DFT results

1. SnClI [Pnma, No. 62]: rVV10 bulk modulus 18 GPa
2. HgZnSn<sub>2</sub>Sb<sub>4</sub> [I-4, No. 82]: r²SCAN+rVV10 bulk modulus 48 GPa